Rb2NpI6 (R-3) by r2SCAN+rVV10 -> Np spin moment magnitude (with SOC) 2.99 μ_B
Tl2CuCdCl6 (I4/m) by r2SCAN+rVV10 -> Cu spin moment magnitude (with SOC) 0.56 μ_B
K2Ca2NpO6 (C2/m) by r2SCAN -> Np spin moment magnitude (with SOC) 0.95 μ_B, net spin magnetisation including spin-orbit coupling 0.95 μB per formula unit
Rh2Pt6Cu (C2/m) by r2SCAN -> Rh spin moment magnitude (with SOC) 0.76 μ_B, Pt spin moment magnitude (with SOC) 0.23 μ_B, net spin magnetisation including spin-orbit coupling 2.89 μB per formula unit
CePt2 (Fd-3m) by r2SCAN -> Ce spin moment magnitude (with SOC) 1.01 μ_B, net spin magnetisation including spin-orbit coupling 1.05 μB per formula unit